Calculated properties

Compound & Space group & Method & Heat of formation [eV/atom] \\
\hline
monoclinic Ca1 Mg2 Pt4 Y3 & C2 & PET-OMAD-S (machine-learned potential) & -0.96 \\
La4RuGe & C2/c & DFT-r2SCAN & -0.50 \\